DFT results

compound; symmetry; theory; effective mass of electrons [m0]
Zn2Pb2Se3Te; Pm; LDA; 0.21
Bi2HgFr4; R-3m; r2SCAN+rVV10; 0.21